Computed values

[r2SCAN] ScTaRu (space group Cmcm, No. 63): energy of formation = -0.42 eV/atom
[r2SCAN] Zr6GaBi (space group Pm-3, No. 200): unscreened plasma energy of free electrons = 3.47 eV, lowest plasmon = 16.38 eV, plasmonic quality −ε1/ε2 at 633 nm = 0.13, sunlight absorbed by an opaque piece = 38 %, daylight through a 10 nm film = 23 %, mean interband ε2 from 800 to 2500 nm = 47
[dielectric-dependent PBE0] amorphous Nd0.6Si0.4O1.7 on 4H-SiC (remark: a learned potential made the glass; 4f levels left out): computed insulator gap = 6.524 eV
[r2SCAN] Pb2Mg(BO3)2 (space group C2/m): hole mass (at 2° from a) = 0.61 m_e, hole mass (along b) = 0.98 m_e, hole mass (at 2° from the normal to the ab plane) = 2.3 m_e
[r2SCAN] Ca2Pd3CuSb4 (space group P-4m2, No. 115): unscreened plasma energy of free electrons = 4.06 eV, least unscreened plasma energy over polarisations = 3.54 eV, lowest plasmon = 2.19 eV, width of clear window above plasmon = 0.00 eV, plasmonic quality −ε1/ε2 at 633 nm = 0.55, sunlight absorbed by an opaque piece = 42 %
[r²SCAN+rVV10] tetragonal AlGaAs2(112) [zincblende (110)]/cubic ScN(100) junction: work of separation = 0.58 J/m², shortest distance across = 1.96 Å, interface dipole = 1.79 eV
[r2SCAN] Au3Cu (space group Pm-3m, No. 221), +1% equibiaxial strain in (111): mean in-plane stress, positive in tension = 1.448 GPa
[r²SCAN+D3(BJ)] Ti2Pt3S4Se6 (space group P3m1, No. 156): density of states within about 0.4 eV of the Fermi level = 0.265 states/eV per atom
[r²SCAN+rVV10] Pt(111)–ML HfSe2 interface: unrelaxed work of separation = 0.938 J/m², spacing = 2.503 Å, work function of the contact = 5.852 eV, change of vacuum level on adding the sheet = -0.826 eV
[r2SCAN] CuCrHfSe4 (space group Imma, No. 74): field gradient Vzz (Cu) = -1.91 ×10²¹ V/m², field gradient's asymmetry (Cu) = 0.85, quadrupole coupling size (Cu) = 10.2 MHz, highest NQR line (Cu) = 5.66 MHz, field gradient Vzz (Cr) = -1.04 ×10²¹ V/m², field gradient's asymmetry (Cr) = 0.76
[r2SCAN] Na3Er4MgPd24O32 (space group Imm2, No. 44): density = 8.37 g/cm³, energy above competing phases = 24 meV/atom, states at Fermi level = 0.11 per eV per atom
[r²SCAN with HSE06 band edges] YOF (space group Pnma, No. 62), nickel substitutional on yttrium (NiY): unpaired electrons (charge +1) = 2, unpaired electrons (charge 0) = 1, unpaired electrons (charge -2) = 1
[r2SCAN] Y2NiAu (space group Amm2): unscreened plasma energy of free electrons = 4.11 eV, least unscreened plasma energy over polarisations = 3.16 eV, lowest plasmon = 12.38 eV, plasmonic quality −ε1/ε2 at 633 nm = 0.23, sunlight absorbed by an opaque piece = 38 %, daylight through a 10 nm film = 28 %
[r²SCAN shifted to the HSE06 gap] Cs2TiSnO4 (space group Pmmn, No. 59): onset of direct absorption at 1 per μm = 3.89 eV, computed onset above band gap = 0.09 eV, onset of direct absorption at 10 per μm = 4.17 eV, direct absorption at 589 nm = 0.00 per μm, efficiency of an ideal solar cell 0.5 μm thick by direct absorption = 0.1 %
[r²SCAN with HSE06 band edges] beta-CdP2 (space group P4_32_12, No. 96), silicon substitutional on phosphorus (SiP), 8b site (0.19, 0.71, 0.43), under growth conditions most favorable to the defect: formation energy with Fermi level at valence band top (charge +1) = 1.26 eV, formation energy with Fermi level at valence band top (charge 0) = 1.53 eV, formation energy with Fermi level at valence band top (charge -1) = 2.26 eV
[HSE06+SOC] Sr2FeH6 (space group Fm-3m, No. 225), p-type conduction (remark: The holes are so heavy that they may hop rather than move in bands, which the calculation assumes): highest power factor over relaxation time (300 K) = 3.0 ×10¹⁰ W/(m K² s), highest power factor over relaxation time (600 K) = 4.3 ×10¹⁰ W/(m K² s), highest power factor over relaxation time (900 K) = 4.8 ×10¹⁰ W/(m K² s)
[r2SCAN] Y3Pd3InAl2 (space group Amm2, No. 38): elastic constant (C11) = 112 GPa, elastic constant (C12) = 94.8 GPa, elastic constant (C13) = 94.9 GPa, elastic constant (C22) = 133 GPa, elastic constant (C23) = 65.0 GPa, elastic constant (C33) = 139 GPa
[HSE06+SOC] Sr3TeS2 (space group P-3m1, No. 164), negative charge carriers (e⁻): highest power factor over relaxation time (300 K) = 10 ×10¹⁰ W/(m K² s), highest power factor over relaxation time (600 K) = 28 ×10¹⁰ W/(m K² s), highest power factor over relaxation time (900 K) = 50 ×10¹⁰ W/(m K² s)
[HSE06] RuSn8 (space group P-62m, No. 189): volume = 25.3 Å³/atom
[MS2] K2Sn2PSb (space group P3m1) (remark: doubtful: the gap is so narrow that the bands may be inverted): hole mass (harmonic mean over directions) = 0.176 m_e
[LDA] InGaN2 (space group Cm, No. 8) (remark: doubtful: it includes the strain energy of another functional's geometry): energy of mixing from InN and GaN in the P63mc structure = 54.95 meV/atom
[HSE06] AgTiTe3 (space group P2_1/m, No. 11): computed band gap with spin-orbit coupling = 0.00 eV
[AM05] BaRhCl6 (space group R-3m, No. 166): density of states within about 0.2 eV of the Fermi level = 0.833 states/eV per atom, spin polarisation near the Fermi level = -18.76 %, largest spin moment on one atom = 0.259 μB
[r²SCAN+U] La4Co3MnO12 (space group P-1): elastic constant (C44) = 71.2 GPa, elastic constant (C55) = 83.6 GPa, elastic constant (C66) = 73.6 GPa, elastic constant (C14) = 1.2 GPa, elastic constant (C15) = -3.5 GPa, elastic constant (C16) = 1.8 GPa
[r²SCAN+rVV10] C12H24N6O6S4 (space group P-1, No. 2): electrons per atom (filled shells, N 2p) = 4.2, band centre from the valence band top (filled shells, N 2p) = -5.68 eV, electrons per atom (filled shells, S 3p) = 2.6, band centre from the valence band top (filled shells, S 3p) = -4.44 eV
[r2SCAN] La2OSe2 (space group P2_1/c, No. 14), temp. 600 K: lattice thermal conductivity within one 100 nm grain (a) = 0.95 W/(m K), lattice thermal conductivity within one 100 nm grain (b) = 1.2 W/(m K), lattice thermal conductivity within one 100 nm grain (c) = 1.1 W/(m K)
[r²SCAN+U] Y2W2O7 (space group C2/m, No. 12): density = 7.98 g/cm³, energy above competing phases = 52 meV/atom
[r2SCAN] La2ScMgO (space group P4/mmm, No. 123): quadrupole coupling size (Sc) = 47.8 MHz, highest NQR line (Sc) = 10.2 MHz, field gradient Vzz (Mg) = 0.58 ×10²¹ V/m², field gradient's asymmetry (Mg) = 0.00, quadrupole coupling size (Mg) = 2.81 MHz, highest NQR line (Mg) = 0.843 MHz
[r²SCAN+rVV10] Sr3P2 (space group I-42d, No. 122): mean phonon frequency (Sr) = 110 cm-1, mean phonon frequency (P) = 201 cm-1
[HISS] Ta3NbC2N2 (space group P-6m2, No. 187): density of states within about 0.4 eV of the Fermi level = 0.414 states/eV per atom
[r2SCAN] FeGa2Se4 (space group I-4, No. 82), (001) facet, outermost layer half a layer of Ga, subsurface 2 Se: empty surface states below conduction bottom = 0.29 eV, tensile surface stress averaged over directions = 1.2 N/m
[r²SCAN+SOC] Ca3GeO (space group Pnma), holes (remark: The undoped crystal's own electrons and holes change the coefficient by 10 μV/K or more up to 10¹⁸ per cm³ at 600 K and up to 10¹⁹ at 900 K, and the second set's often at heavier doping and lower temperature too. Those values hang on the gap, and on giving electrons and holes the same relaxation time. r2SCAN usually makes a gap too narrow. HSE06 gives these bands a gap of 0.65 eV): highest power factor over relaxation time (600 K) = 19 ×10¹⁰ W/(m K² s), highest power factor over relaxation time (900 K) = 37 ×10¹⁰ W/(m K² s)